Computed values

With WC, we obtain for hexagonal InSnSb (P63mc) a cell volume (6 atoms) of 176.8 Å³.

Calculations on Zr2Ag (I4/mmm) with vdW-DF-cx yield a cell volume (Z = 2) of 123.9 Å³.

With PBE, we obtain for orthorhombic Sn2S3Se (Ima2) a cell volume of 607.8 Å³, a number of formula units Z of 4 and a volume per atom of 25.33 Å³.

Calculations on tetragonal Ti2TaPd (P4/mmm) with EAM (force field) yield a cell volume (4 atoms) of 69.59 Å³.